Calculated properties

- AlPtF6 (C2/m, monoclinic): rVV10 unit-cell volume 202.1 Å³, number of formula units Z 2
- luzonite AlGa3As4 (P-43m): MACE-MPA-0 (machine-learned potential) unit-cell volume 188.8 Å³, number of formula units Z 1
- Al2CuSc2 (C2/m, monoclinic): r2SCAN meta-GGA unit-cell volume (20 atoms) 372.0 Å³, volume per atom 18.60 Å³
- HfBaSb2O8 (P-3m1, trigonal): SevenNet-0 (machine-learned potential) unit-cell volume 222.7 Å³, number of formula units Z 1
- Zr3Si2 (P4/mbm, tetragonal): DFT-LDA unit-cell volume 178.1 Å³, number of formula units Z 2
- K2ClBr (R-3m): PET-OMat-S+D3(BJ) (machine-learned potential) unit-cell volume (hexagonal axes) 396.2 Å³, number of formula units Z 3
- Sr2HfPbO6 (Fm-3m): MACE-MPA-0+D3(BJ) (machine-learned potential) unit-cell volume 584.6 Å³, number of atoms in the cell 40
- Cd3PbSe4 (I-42m, tetragonal): SevenNet-0+D3(BJ) (machine-learned potential) unit-cell volume 496.3 Å³, number of atoms in the cell 16
- Mo2WNb (Fm-3m, cubic): r2SCAN meta-GGA unit-cell volume (Z = 4) 258.7 Å³
- Na2USnS4 (P2/m): r2SCAN meta-GGA unit-cell volume 190.7 Å³, number of atoms in the cell 8
- HfSSe (P3m1): optB88-vdW unit-cell volume 71.99 Å³, number of formula units Z 1, volume per atom 24.00 Å³
- AuScO2 (P63/mmc, hexagonal): r²SCAN+rVV10 unit-cell volume (Z = 2) 109.2 Å³
- Zr4ScN4 (I4/m, tetragonal): r2SCAN meta-GGA unit-cell volume 241.2 Å³, number of formula units Z 2, volume per atom 13.40 Å³
- BTaO4 (F-43m): LDA+U unit-cell volume (Z = 4) 430.0 Å³
- Rh2LaB2P (I4/mmm, tetragonal): DFT (PBEsol) unit-cell volume (Z = 2) 176.2 Å³
- Er3O3SeCl (R-3m, rhombohedral): r²SCAN+rVV10 unit-cell volume (hexagonal axes, 48 atoms) 829.9 Å³
- Ca3BN3 (P4/mmm, tetragonal): SevenNet-0+D3(BJ) (machine-learned potential) unit-cell volume 99.93 Å³, number of atoms in the cell 7
- Zn5HgSe3Te3 (P3m1): MACE-MPA-0 (machine-learned potential) unit-cell volume 334.8 Å³, number of atoms in the cell 12
- InCo5Se8 (C2/m, monoclinic): r2SCAN meta-GGA unit-cell volume (28 atoms) 520.5 Å³, volume per atom 18.59 Å³
- Y2GeTe4 (C2/m): r²SCAN+rVV10 unit-cell volume (14 atoms) 456.1 Å³
- Mg2InSbO6 (R3): LAK unit-cell volume (hexagonal axes, 30 atoms) 340.1 Å³
- Be4CoC (Cmcm, orthorhombic): r2SCAN meta-GGA unit-cell volume 183.4 Å³, number of atoms in the cell 24
- Si2GeSn (R3m, rhombohedral): PET-MAD-S 1.6 (machine-learned potential) unit-cell volume (hexagonal axes) 292.6 Å³, number of formula units Z 3
- TiSnPb2O6 (P4mm, tetragonal): DFT (PBE) unit-cell volume 138.4 Å³, number of formula units Z 1
- SnGeSeTe (Pm, monoclinic): rev-vdW-DF2 unit-cell volume 222.2 Å³, number of formula units Z 2, volume per atom 27.78 Å³
- strontium dicarbide (SrC2) (C2/m, monoclinic): r2SCAN meta-GGA unit-cell volume (24 atoms) 410.4 Å³
- Cr3Mn3Ge2 (P-6m2): DFT (PBE) unit-cell volume (8 atoms) 97.21 Å³
- Mo6PtGa (Pm-3): DFT-LDA unit-cell volume (Z = 1) 117.7 Å³, volume per atom 14.72 Å³
- MgY2HfO6 (R3): SevenNet-l3i5 (machine-learned potential) unit-cell volume (hexagonal axes) 391.8 Å³, number of formula units Z 3
- Ca2OBr2 (Pnma, orthorhombic): r2SCAN meta-GGA unit-cell volume 517.8 Å³, number of formula units Z 4
- Cd5ZnTe6 (P31m, trigonal): WC unit-cell volume 392.3 Å³, number of formula units Z 1
- SbVO4 (I41/amd): r2SCAN meta-GGA unit-cell volume 323.9 Å³, number of atoms in the cell 24